Computed values

compound, symmetry, functional, width of the energy range where the principal components of Re ε differ in sign [eV], interband ε_2 averaged over 800–2500 nm
ZrNiBC, P4/nmm, r²SCAN, 0.00, 23
tetragonal SrSc₄Ni₅, P4/mmm, r²SCAN, 0.00, 33
tetragonal MgZr, P4/nmm, r²SCAN, 0.00, 39
hexagonal LaNi₃Cu₂, P6/mmm, r²SCAN, 0.00, 42
monoclinic Y₆RhS₅, C2/m, r²SCAN, 0.00, 27
AuGe3Te4, Imm2, r2SCAN+rVV10, 0.00, 65
Ba3Rh2Ga9, Immm, r²SCAN, 0.00, 33
Ba2Ag3ZnAl4, P-4m2, r²SCAN, 0.00, 32
Ta8Nb3, C2/m, r²SCAN, 0.00, 11
monoclinic Ag₅Ga₇, C2/m, r²SCAN, 0.00, 76
SrCaPd4Ge2, P-6m2, r²SCAN, 0.28, 11
Mg3Rh5Si2, P4/mbm, r²SCAN, 0.00, 35
YNiCu2Ga, Imm2, r²SCAN, 0.00, 46
hexagonal La₂NiPdGe₂, P-6m2, r²SCAN, 0.00, 34
monoclinic Sn₄PTe₂Se, P2/m, r2SCAN+rVV10, 0.00, 23
monoclinic La₄As₂TeSe, P2/m, r2SCAN+rVV10, 0.00, 2.7
tetragonal Nb₂W₃, I4/mmm, r²SCAN, 0.00, 34
tetragonal LaAgAsO, P4/nmm, r²SCAN, 0.39, 10
LaCuZn4, P-6m2, r²SCAN, 0.00, 36
orthorhombic Ta₂PtAl, Immm, r²SCAN, 0.00, 40
tetragonal TiNi₉Al₂, P4/mmm, r²SCAN, 0.00, 50
tetragonal Mg₅Pd₄Ag, P4/mmm, r²SCAN, 0.00, 25
Sr2Ir4SnGe3, P-4m2, r²SCAN, 0.00, 37
Na3Sr(O2)4, Fmmm, r²SCAN, 0.18, 2.1
tetragonal Ti₈PtCu₃, P4/mmm, r²SCAN, 0.00, 45
tetragonal La₂MgCo, P4/mmm, r²SCAN, 0.00, 28
Mo₂AlC MAX phase, -, r²SCAN, 0.00, 24
tetragonal TiNi₅Ga₂, I4/mmm, r²SCAN, 0.00, 38
Zr3Ni, Cmcm, r²SCAN, 0.00, 51
hexagonal Sc₄C₂TeS, P-6m2, r²SCAN, 0.00, 7.3